r²SCAN gives SrAu<sub>4</sub>Ge<sub>2</sub> (space group C2/m) a convex hull distance ΔE<sub>hull</sub> of 36 meV per atom, a cohesive energy (E<sub>coh</sub>) of 3.69 eV per atom, a N(E<sub>F</sub>) of 0.20 per eV per atom, a bare Sommerfeld coefficient of 3.36 mJ/(mol K²), a density ρ of 11.25 g/cm^3 and a formation energy with SOC of -0.362 eV per atom.
r²SCAN gives Sr<sub>3</sub>Pt<sub>7</sub>Zn<sub>2</sub> (space group R-3m) a convex hull distance ΔE<sub>hull</sub> of 6 meV per atom, a cohesive energy (E<sub>coh</sub>) of 4.89 eV per atom, a N(E<sub>F</sub>) of 0.46 per eV per atom, a bare Sommerfeld coefficient of 13.1 mJ/(mol K²), a density ρ of 12.77 g/cm^3 and a formation energy with SOC of -0.847 eV per atom.
r²SCAN gives MnTi<sub>4</sub>Se<sub>8</sub> (space group C2/m) a convex hull distance ΔE<sub>hull</sub> of 0.0 meV per atom, a cohesive energy (E<sub>coh</sub>) of 4.53 eV per atom, a N(E<sub>F</sub>) of 0.36 per eV per atom, a bare Sommerfeld coefficient of 11.0 mJ/(mol K²) and a density ρ of 5.21 g/cm^3.
r²SCAN gives Li<sub>2</sub>MgPt<sub>2</sub>Si<sub>2</sub> (space group R-3m) a convex hull distance ΔE<sub>hull</sub> of 11 meV per atom, a cohesive energy (E<sub>coh</sub>) of 4.39 eV per atom, a N(E<sub>F</sub>) of 0.26 per eV per atom, a bare Sommerfeld coefficient of 4.20 mJ/(mol K²), a density ρ of 7.61 g/cm^3 and a formation energy with SOC of -0.722 eV per atom.
r²SCAN predicts that YRhGe<sub>3</sub> (space group P2/m) has a convex hull distance ΔE<sub>hull</sub> of 59 meV per atom, a cohesive energy (E<sub>coh</sub>) of 4.90 eV per atom, a N(E<sub>F</sub>) of 0.43 per eV per atom, a bare Sommerfeld coefficient of 5.00 mJ/(mol K²) and a density ρ of 7.05 g/cm^3.
r²SCAN predicts that Sc<sub>6</sub>Zr<sub>3</sub>In (space group P2<sub>1</sub>/m) has a convex hull distance ΔE<sub>hull</sub> of 75 meV per atom, a cohesive energy (E<sub>coh</sub>) of 4.45 eV per atom, a N(E<sub>F</sub>) of 0.78 per eV per atom, a bare Sommerfeld coefficient of 18.3 mJ/(mol K²) and a density ρ of 4.61 g/cm^3.
r²SCAN gives MgFeGe<sub>2</sub> (space group Cmcm) a convex hull distance ΔE<sub>hull</sub> of 155 meV per atom, a cohesive energy (E<sub>coh</sub>) of 3.54 eV per atom, a N(E<sub>F</sub>) of 0.31 per eV per atom, a bare Sommerfeld coefficient of 2.96 mJ/(mol K²) and a density ρ of 6.00 g/cm^3.
r²SCAN gives YAg<sub>7</sub>Zn<sub>5</sub> (space group Imm2) a convex hull distance ΔE<sub>hull</sub> of 4 meV per atom, a cohesive energy (E<sub>coh</sub>) of 2.59 eV per atom, a N(E<sub>F</sub>) of 0.37 per eV per atom, a bare Sommerfeld coefficient of 11.3 mJ/(mol K²) and a density ρ of 8.86 g/cm^3.
r²SCAN predicts that FeCo<sub>2</sub>Ni (space group I-4m2) has a convex hull distance ΔE<sub>hull</sub> of 80 meV per atom, a cohesive energy (E<sub>coh</sub>) of 4.74 eV per atom, a N(E<sub>F</sub>) of 0.67 per eV per atom, a bare Sommerfeld coefficient of 6.36 mJ/(mol K²) and a density ρ of 8.83 g/cm^3.
r²SCAN gives Ni<sub>7</sub>AlAs<sub>2</sub>Te<sub>2</sub> (space group I4/mmm) a convex hull distance ΔE<sub>hull</sub> of 49 meV per atom, a cohesive energy (E<sub>coh</sub>) of 4.16 eV per atom, a N(E<sub>F</sub>) of 0.32 per eV per atom, a bare Sommerfeld coefficient of 9.0 mJ/(mol K²), a density ρ of 7.67 g/cm^3 and a formation energy with SOC of -0.289 eV per atom.
r²SCAN predicts that TaMo (space group Pm-3m) has a convex hull distance ΔE<sub>hull</sub> of 0.0 meV per atom, a cohesive energy (E<sub>coh</sub>) of 6.99 eV per atom, a N(E<sub>F</sub>) of 0.57 per eV per atom, a bare Sommerfeld coefficient of 2.70 mJ/(mol K²), a density ρ of 13.83 g/cm^3 and a formation energy with SOC of -0.205 eV per atom.
r²SCAN predicts that Sr<sub>7</sub>Ru<sub>4</sub>O<sub>19</sub> (space group C2/m) has a convex hull distance ΔE<sub>hull</sub> of 0.0 meV per atom, a cohesive energy (E<sub>coh</sub>) of 5.16 eV per atom, a N(E<sub>F</sub>) of 0.41 per eV per atom, a bare Sommerfeld coefficient of 28.8 mJ/(mol K²) and a density ρ of 5.70 g/cm^3.